Computed values

As measured, WKSbO6 (pyrochlore-related, Fd-3m) has a density of 5.4886 g/cm³ (powder, calculated from X-ray cell).
Task: estimate the DFT (r2SCAN) result for WKSbO6 (#46).
Answer: energy above the convex hull 0.0 meV/atom, energy of cohesion 5.23 eV atom⁻¹, theoretical density 5.35 g/cm3 and energy of formation including the spin-orbit interaction -2.058 eV atom⁻¹

Task: estimate the DFT (r2SCAN) result for LiNd5S8 (I-4) (remark: 4f levels left out).
Answer: energy above the convex hull 13 meV/atom and theoretical density 5.21 g/cm3

Task: estimate the r2SCAN+rVV10 result for RaMg2Bi2 (P-3m1).
Answer: energy above the convex hull 0.0 meV/atom, energy of cohesion 2.82 eV atom⁻¹, theoretical density 6.54 g/cm3 and energy of formation including the spin-orbit interaction -0.717 eV atom⁻¹

Q: What does r2SCAN+U give for CaCu3Ga2Sb2O12 (Pn-3)?
A: The energy above the convex hull is 17 meV/atom, the theoretical density is 6.45 g/cm3 and the energy of formation including the spin-orbit interaction is -1.742 eV atom⁻¹.

Q: What does r2SCAN+rVV10 give for InK2RbSb2 (#72)?
A: The energy above the convex hull is 24 meV/atom, the energy of cohesion is 2.37 eV atom⁻¹, the theoretical density is 3.53 g/cm3 and the energy of formation including the spin-orbit interaction is -0.551 eV atom⁻¹.

Experiment gives SnWO4 (phase not stated) a formation enthalpy of -1163 kJ/mol (298 K).
Q: What does DFT (r2SCAN) give for SnWO4 (P2/c)?
A: The energy above the convex hull is 47 meV/atom, the energy of cohesion is 5.74 eV atom⁻¹, the theoretical density is 6.49 g/cm3 and the energy of formation including the spin-orbit interaction is -1.963 eV atom⁻¹.

As measured, MgY2S4 (α, Yb3S4 type, Pnma) has a density of 3.62 g/cm³ (low-temperature modification, direct density measurement).
Task: estimate the DFT (r2SCAN) result for spinel MgY2S4.
Answer: energy above the convex hull 11 meV/atom, energy of cohesion 5.30 eV atom⁻¹ and theoretical density 3.17 g/cm3

Q: What does r2SCAN+rVV10 give for YLa2Rb3S6 (#12)?
A: The energy above the convex hull is 7 meV/atom, the energy of cohesion is 4.99 eV atom⁻¹ and the theoretical density is 3.86 g/cm3.

Q: What does r2SCAN+rVV10 give for InBa3As3 (#64)?
A: The energy above the convex hull is 22 meV/atom, the energy of cohesion is 3.86 eV atom⁻¹ and the theoretical density is 5.21 g/cm3.

Task: estimate the DFT (r2SCAN) result for Y2SrF8 (#5).
Answer: energy above the convex hull 61 meV/atom, energy of cohesion 5.92 eV atom⁻¹ and theoretical density 4.88 g/cm3

Task: estimate the DFT (r2SCAN) result for ordered Rb0.5K0.5O2 (#12).
Answer: energy above the convex hull 1 meV/atom, energy of cohesion 3.10 eV atom⁻¹ and theoretical density 2.87 g/cm3

Q: What does r2SCAN+rVV10 give for Rb4Au2ICl (P2/m)?
A: The energy above the convex hull is 77 meV/atom, the energy of cohesion is 2.77 eV atom⁻¹, the theoretical density is 4.53 g/cm3 and the energy of formation including the spin-orbit interaction is -1.014 eV atom⁻¹.

Q: What does r2SCAN+rVV10 give for C12H8F12I2N2 (P-1)?
A: The energy above the convex hull is 312 meV/atom, the energy of cohesion is 4.47 eV atom⁻¹, the theoretical density is 2.50 g/cm3 and the energy of formation including the spin-orbit interaction is -0.734 eV atom⁻¹.

Task: estimate the DFT (r2SCAN) result for RuMgO4 (#13).
Answer: energy above the convex hull 43 meV/atom, energy of cohesion 4.83 eV atom⁻¹ and theoretical density 4.89 g/cm3

Q: What does r2SCAN+rVV10 give for HfRaSe3 (#12)?
A: The energy above the convex hull is 0.0 meV/atom, the energy of cohesion is 5.18 eV atom⁻¹, the theoretical density is 7.33 g/cm3 and the energy of formation including the spin-orbit interaction is -1.888 eV atom⁻¹.

Task: estimate the r2SCAN+rVV10 result for C6H6N4O4 (#9).
Answer: energy above the convex hull 525 meV/atom, energy of cohesion 4.65 eV atom⁻¹ and theoretical density 1.86 g/cm3